DFT results

When C18H18N2O (space group P-1, triclinic) is calculated with r2SCAN+rVV10 shifted to the HSE06 gap, the refractive index at long wavelengths is 1.82, the electronic permittivity is 3.30, the refractive index at 589 nm is 1.89, the birefringence at long wavelengths is 0.279, the birefringence at 589 nm is 0.362 and the Abbe number is 13.